Compound  Space group  Functional  Remark  K/G  Longitudinal sound velocity v$_L$ [km s⁻¹]  Shear sound velocity [km s⁻¹]  Debye velocity [km s⁻¹]  Θ$_D$ [K]  Minimum phonon thermal conductivity [W/m-K]
magnesium hexafluorostannate  No. 225  DFT-r2SCAN  -  2.00  6.26  3.43  3.82  458  1.2
Al2 S1 Y4  No. 12  DFT-r2SCAN  metallic, and in good metals electrons carry most of the heat  1.87  5.26  2.94  3.27  331  0.71
C$_6$H$_{12}$N$_5$NaO$_5$  No. 2  r2SCAN+rVV10  -  2.98  4.42  2.13  2.40  341  1.1
Ge1 Mg2 Si1 Sr1  No. 107  DFT-r2SCAN  metallic, and in good metals electrons carry most of the heat  1.31  5.61  3.45  3.81  399  0.86